Simulation summary

When a Ge_Ga-Sc_Ga pair in GaN is calculated with HSE06, the E_b (> 0 is attractive) for (Ge_Ga–Sc_Ga)[+1] formed from Ge_Ga[+1] + Sc_Ga[0] is 0.03 eV.
When a Ge_Si-P_C pair in 4H-SiC is calculated with r2SCAN, the E_b (> 0 is attractive) for (Ge_Si–P_C)[+1] formed from Ge_Si[0] + P_C[+1] is -0.03 eV.
We ran PBE0 on Ca on Hf's site next to Lu on Hf's site in monoclinic HfO2 (space group P21/c) (remark: the host may rearrange around Ca_Hf–Lu_Hf(+1); the host may rearrange around Ca_Hf(0)) and found that its E_b (> 0 is attractive) for (Ca_Hf–Lu_Hf)[+1] formed from Ca_Hf[0] + Lu_Hf[+1] is 0.87 eV.
We ran r2SCAN on a Fᵢ-Fᵢ pair in bixbyite In₂O₃ (space group Ia-3) (remark: F_i–F_i can rearrange into a lower defect; F_i can rearrange into a lower defect) and found that its E_b (> 0 is attractive) for (Fᵢ–Fᵢ)[-1] formed from Fᵢ[-1] + Fᵢ[0] is 0.18 eV and its E_b (> 0 is attractive) for (Fᵢ–Fᵢ)[-2] formed from Fᵢ[-1] + Fᵢ[-1] is -0.21 eV.
We ran r2SCAN on a S_O-Zn_Ga pair in beta-Ga₂O₃ (space group C2/m) (remark: S_O(+4) may not be converged; the host may rearrange around S_O(+4)) and found that its E_b (> 0 is attractive) for (S_O–Zn_Ga)[+3] formed from S_O[+4] + Zn_Ga[-1] is 2.20 eV.
We ran HSE06 on a Hf_Zr-Hᵢ pair in m-ZrO₂ and found that its E_b (> 0 is attractive) for Fermi level at the host's own trapped hole's level is 0.01 eV, its E_b (> 0 is attractive) for Fermi level in the middle of the gap is 0.01 eV, its E_b (> 0 is attractive) for Fermi level at the conduction band minimum is 0.01 eV and its E_b (> 0 is attractive) for neutral pair from neutral constituents is -0.06 eV.
We ran PBE0 on a Ge_Al-Mg_Al pair in α-Al₂O₃ (remark: some electrons of Ge_Al–Mg_Al(-3) may be the host's own) and found that its E_b (> 0 is attractive) for (Ge_Al–Mg_Al)[-3] formed from Ge_Al[-2] + Mg_Al[-1] is -0.64 eV.
When an Ag_Zn-Li_Zn pair in ZnO is calculated with HSE06 (remark: Li_Zn probably holds its hole too weakly here), the E_b (> 0 is attractive) for (Ag_Zn–Li_Zn)[0] formed from Ag_Zn[+1] + Li_Zn[-1] is 0.58 eV, the E_b (> 0 is attractive) for (Ag_Zn–Li_Zn)[-1] formed from Ag_Zn[0] + Li_Zn[-1] is 0.19 eV and the E_b (> 0 is attractive) for (Ag_Zn–Li_Zn)[-2] formed from Ag_Zn[-1] + Li_Zn[-1] is -0.43 eV.